Compound; Symmetry; Theory; Conventional cell volume [Å³]; Number of formula units Z; Volume per atom [Å³]
GaIn₂P₂As; P3m1, No. 156; GGA-PBE; 153.6; 1; 25.61